Computed values

At the r2SCAN level, Na$_4$Pt$_4$AgSn (space group C2) shows a cell volume (Z = 2) of 428.2 Å³.